First-principles data

Q: What does r2SCAN+rVV10 give for defect chalcopyrite MnGa2Se4?
A: The unit-cell volume (14 atoms) is 344.8 Å³.

Q: What does PBEsol+D3(BJ) give for KInSi (space group P-6m2, no. 187)?
A: The unit-cell volume is 87.04 Å³, the number of atoms in the cell is 3 and the volume per atom is 29.01 Å³.

Task: estimate the PBEsol result for CdTe.
Answer: unit-cell volume (8 atoms) 274.3 Å³

Task: estimate the PBEsol result for FeCo5Ga2 (space group I4/mmm, no. 139).
Answer: unit-cell volume (Z = 2) 178.1 Å³

Task: estimate the r2SCAN result for CaFe2SiP (space group I4mm, no. 107).
Answer: unit-cell volume (Z = 2) 153.6 Å³

Q: What does r2SCAN give for NiPd3Au3Al (space group C2/c, no. 15)?
A: The unit-cell volume (Z = 4) is 486.0 Å³ and the volume per atom is 15.19 Å³.

Task: estimate the PET-OMat-S (machine-learned potential) result for ordered AlP0.5Sb0.5 (space group Cm, no. 8).
Answer: unit-cell volume 160.4 Å³, number of atoms in the cell 8 and volume per atom 20.05 Å³

Q: What does vdW-DF-cx give for diaspore (AlO(OH)) (space group Pnma, no. 62)?
A: The unit-cell volume is 118.4 Å³, the number of formula units Z is 4 and the volume per atom is 7.400 Å³.

Task: estimate the r2SCAN result for LiFe2Si (space group Fm-3m, no. 225) (remark: doubtful).
Answer: unit-cell volume (Z = 4) 187.4 Å³

Task: estimate the HSE06 result for LuLi5 (space group C2/m).
Answer: unit-cell volume 265.8 Å³ and number of formula units Z 2

Task: estimate the r2SCAN result for CaPbF6 (space group Fm-3m, no. 225).
Answer: unit-cell volume 641.0 Å³, number of atoms in the cell 32 and volume per atom 20.03 Å³

Task: estimate the GFN1-xTB (tight binding) result for In7AlN8 (space group P3m1, no. 156).
Answer: unit-cell volume 268.3 Å³, number of formula units Z 1 and volume per atom 16.77 Å³

Q: What does r2SCAN+rVV10 give for BiSb3Te6 (space group R-3m, no. 166)?
A: The unit-cell volume (hexagonal axes) is 2006 Å³ and the number of atoms in the cell is 60.

Task: estimate the r2SCAN result for Mn2Fe3Al4 (space group P-3m1).
Answer: unit-cell volume 117.7 Å³ and number of atoms in the cell 9

Task: estimate the r2SCAN result for SrSm3C (space group Pm-3m).
Answer: unit-cell volume 148.4 Å³ and number of atoms in the cell 5

Q: What does r2SCAN+rVV10 give for TiMnAuP (space group Pm, no. 6)?
A: The unit-cell volume is 1270 Å³ and the number of formula units Z is 20.

Task: estimate the r2SCAN result for GdNi2Ge2 (space group I4/mmm, no. 139).
Answer: unit-cell volume 161.2 Å³ and number of atoms in the cell 10

Q: What does r2SCAN give for Ti2CrIn (space group P4/mmm, no. 123)?
A: The unit-cell volume (Z = 1) is 66.00 Å³.

Task: estimate the r2SCAN+rVV10 result for CoPdGe2Si2 (space group R-3m, no. 166).
Answer: unit-cell volume (hexagonal axes) 271.0 Å³, number of atoms in the cell 18 and volume per atom 15.05 Å³

Q: What does RPBE give for SrFe2As2 (space group I4/mmm, no. 139)?
A: The unit-cell volume (Z = 2) is 199.2 Å³.

Q: What does PBE+U give for MnCrO4 (space group Cmcm)?
A: The unit-cell volume is 326.6 Å³ and the number of atoms in the cell is 24.

Task: estimate the r2SCAN+SOC result for SrIrSn (space group P4/nmm, no. 129).
Answer: unit-cell volume 153.9 Å³, number of formula units Z 2 and volume per atom 25.64 Å³

Q: What does PBEsol give for GeSiCSn (space group Cc, no. 9)?
A: The unit-cell volume is 283.3 Å³, the number of atoms in the cell is 16 and the volume per atom is 17.70 Å³.

Q: What does r2SCAN give for Nb2IrCo3 (space group R-3m, no. 166)?
A: The unit-cell volume (hexagonal axes) is 239.4 Å³, the number of formula units Z is 3 and the volume per atom is 13.30 Å³.

Task: estimate the r2SCAN result for TiTa4Se8 (space group P63/mmc).
Answer: unit-cell volume (Z = 2) 544.4 Å³

Task: estimate the HSE06 result for Cu3In (space group Pm-3m, no. 221).
Answer: unit-cell volume (4 atoms) 57.16 Å³ and volume per atom 14.29 Å³

Task: estimate the PET-MAD-S 1.6 (machine-learned potential) result for Y2ZnAl (space group Amm2, no. 38).
Answer: unit-cell volume 194.7 Å³ and number of atoms in the cell 8

Task: estimate the r2SCAN result for TbW2Si2C (space group P4/mmm, no. 123).
Answer: unit-cell volume 93.54 Å³, number of formula units Z 1 and volume per atom 15.59 Å³

Q: What does PBE give for HgZnTe2 (space group P3m1, no. 156)?
A: The unit-cell volume is 133.8 Å³ and the number of formula units Z is 1.

Q: What does BEEF-vdW give for anti-ReO3 Cu3N?
A: The unit-cell volume is 57.60 Å³ and the number of atoms in the cell is 4.

Task: estimate the r2SCAN result for CoSi (space group C2/m).
Answer: unit-cell volume 84.72 Å³, number of formula units Z 4 and volume per atom 10.59 Å³

Q: What does PBEsol give for Sc3Al (space group P6_3/mmc, no. 194)?
A: The unit-cell volume is 167.5 Å³ and the number of atoms in the cell is 8.